DFT results

Formula, Space group, Theory, net moment m per formula unit [Bohr magnetons]
NaClO2, C2/c, r2SCAN meta-GGA, 0.00